Calculations on GaSr2 [C2/m] with r2SCAN+rVV10 yield an atomic volume of 39.4 Å³ per atom.